Simulation summary

Ni₃Pt₂Zn₄ (C2/m, #12) by DFT (r2SCAN) → energy above hull 60 meV/atom, cohesive energy 3.81 eV/atom, states at Fermi level 0.47 per eV per atom, unenhanced Sommerfeld coefficient 9.99 mJ/(mol K²), density 12.02 g/cm³, formation energy with spin-orbit coupling -0.334 eV/atom
RbVO₃ (rubidium metavanadate) (Pbcm, #57) by DFT (r2SCAN) → isochoric heat capacity (50 K) 33.0 J/(mol K), isochoric heat capacity (100 K) 57.5 J/(mol K), isochoric heat capacity (200 K) 82.5 J/(mol K), isochoric heat capacity (298 K) 96.0 J/(mol K), isochoric heat capacity (600 K) 114.0 J/(mol K), isochoric heat capacity (1000 K) 120.5 J/(mol K)
HfZrC2 (P4/mmm) by DFT (PBEsol) → lowest optical phonon at the zone centre (negative if imaginary) 185.3 cm⁻¹, mean linear thermal expansion coefficient at 300 K 5.419 10⁻⁶/K, thermal expansion coefficient across the c axis at 300 K 5.399 10⁻⁶/K, thermal expansion coefficient along the c axis at 300 K 5.459 10⁻⁶/K, mean Grüneisen parameter at 300 K 1.596, heat capacity at constant pressure at 300 K 75.76 J/(mol K)
Sc₂InYN₄ (R3̄m, #166) by DFT (PBEsol) → heat capacity at constant pressure at 300 K 162.88 J/(mol K), entropy at 298.15 K 153.20 J/(mol K), long-wavelength refractive index (mean over directions) 3.200
amorphous SnO₂-ZnO-SiO₂-Ga₂O₃ (molar ratio 33.5:32.4:25.9:8.1) by r2SCAN+rVV10 (remark: a learned potential made the glass) → vibrational entropy at 300 K 2.30 k_B per atom, zero-point energy 76.0 meV/atom
Sr4PdPt2 (Cm) by DFT (r2SCAN) → energy above hull 44 meV/atom, cohesive energy 3.94 eV/atom, states at Fermi level 0.37 per eV per atom, unenhanced Sommerfeld coefficient 6.16 mJ/(mol K²), density 6.62 g/cm³, formation energy with spin-orbit coupling -0.666 eV/atom
Ni₁₉Ge₁₂ (C2, #5) by DFT (r2SCAN) → energy above hull 1 meV/atom, cohesive energy 4.62 eV/atom, states at Fermi level 0.57 per eV per atom, unenhanced Sommerfeld coefficient 41.9 mJ/(mol K²), density 8.63 g/cm³
Y₂IrSn (P2₁/m, #11) by DFT (r2SCAN) → energy above hull 7 meV/atom, cohesive energy 5.54 eV/atom, states at Fermi level 0.40 per eV per atom, unenhanced Sommerfeld coefficient 3.76 mJ/(mol K²), density 8.12 g/cm³, formation energy with spin-orbit coupling -0.871 eV/atom
Ti₇Bi₃ (C2/m, #12) by DFT (r2SCAN) → energy above hull 88 meV/atom, cohesive energy 4.10 eV/atom, states at Fermi level 0.71 per eV per atom, unenhanced Sommerfeld coefficient 16.7 mJ/(mol K²), density 8.21 g/cm³, formation energy with spin-orbit coupling -0.102 eV/atom
amorphous Si₀.₇₃Al₀.₂₇O₀.₈₇N₀.₆₆ by r2SCAN+rVV10 (remark: a learned potential made the glass) → vibrational entropy at 300 K 1.42 k_B per atom, zero-point energy 104 meV/atom
wurtz-kesterite Ag₂FeSiS₄ by DFT (r2SCAN) → vibrational entropy (50 K) 45.6 J/(mol K), vibrational entropy (100 K) 102.4 J/(mol K), vibrational entropy (200 K) 195.2 J/(mol K), vibrational entropy (298 K) 262.4 J/(mol K), vibrational entropy (600 K) 392.8 J/(mol K), vibrational entropy (1000 K) 492.8 J/(mol K)
Sc3Ni8Cu (R3m) by DFT (r2SCAN) → energy above hull 0.0 meV/atom, cohesive energy 4.83 eV/atom, states at Fermi level 0.72 per eV per atom, unenhanced Sommerfeld coefficient 20.4 mJ/(mol K²), density 7.20 g/cm³
CuBi with Zn on 6 of 12 Cu sites and Al on 6 of 12 Bi sites by DFT (r2SCAN) (remark: it fails the test of stability) → volume change on forming from the elements 6.20 %, heat of formation 0.0153 eV/atom, energy above competing phases 0.13 eV/atom
SrCuBS4 (I4/mcm), element: Cu by harmonic phonons in HSE06 (as a correction to r2SCAN's) → ratio of the lowest phonon gap's upper edge to its lower (1 if there is no gap) by HSE06 1.07, zero-point energy by HSE06 52.5 meV per atom, vibrational entropy at 298 K by HSE06 183.4 J/(mol K), harmonic heat capacity at 298 K by HSE06 144.9 J/(mol K), mean frequency of Cu's vibrations by HSE06 210 cm⁻¹, mean force constant of Cu by HSE06 231 N/m
B2 ScAl by DFT (r2SCAN) → energy above hull 6 meV/atom, cohesive energy 4.28 eV/atom, states at Fermi level 0.36 per eV per atom, unenhanced Sommerfeld coefficient 1.70 mJ/(mol K²), density 3.12 g/cm³
RbIn₄ (I4/mmm, #139) by DFT (r2SCAN) → energy above hull 0.0 meV/atom, cohesive energy 2.31 eV/atom, states at Fermi level 0.28 per eV per atom, unenhanced Sommerfeld coefficient 3.25 mJ/(mol K²), density 5.84 g/cm³
TaNiCuAl (F4̄3m, #216) by PBEsol+DMFT → electronic heat capacity coefficient γ 4.448 mJ/(mol K²)
Zr₂MoAu (P4/mmm, #123), +2.25% shear strain between [100] and [001] by PBEsol+DMFT → electronic heat capacity coefficient γ 7.000 mJ/(mol K²)
Ni₂MnSe₃ (P2₁/m, #11) by r2SCAN+rVV10 → energy above hull 110 meV/atom, cohesive energy 4.00 eV/atom, states at Fermi level 0.53 per eV per atom, unenhanced Sommerfeld coefficient 7.50 mJ/(mol K²), density 6.00 g/cm³
La2Rh4AuSn3 (P-4m2) by DFT (r2SCAN) → energy above hull 65 meV/atom, cohesive energy 5.01 eV/atom, states at Fermi level 0.50 per eV per atom, unenhanced Sommerfeld coefficient 11.9 mJ/(mol K²), density 9.61 g/cm³, formation energy with spin-orbit coupling -0.729 eV/atom
Ni₂Al₂Se₅ (P3̄m1, #164), two-dimensional (2D) nanosheet, 2 layers by PBEsol+DMFT (remark: not the ground state) → electronic heat capacity coefficient γ 13.995 mJ/(mol K²)
La₂NiGa₈ (P4/mmm, #123) by DFT (r2SCAN) → energy above hull 164 meV/atom, cohesive energy 3.65 eV/atom, states at Fermi level 0.40 per eV per atom, unenhanced Sommerfeld coefficient 10.4 mJ/(mol K²), density 6.79 g/cm³
C₂H₅CdN₃O₅S (P1̄, #2) by r2SCAN+rVV10 → isochoric heat capacity (50 K) 53 J/(mol K), isochoric heat capacity (100 K) 104 J/(mol K), isochoric heat capacity (200 K) 158 J/(mol K), isochoric heat capacity (298 K) 204 J/(mol K), isochoric heat capacity (600 K) 298 J/(mol K), isochoric heat capacity (1000 K) 352 J/(mol K)
Cr₂NiZn (P4/mmm, #123) by PBEsol+DMFT → electronic heat capacity coefficient γ 19.092 mJ/(mol K²)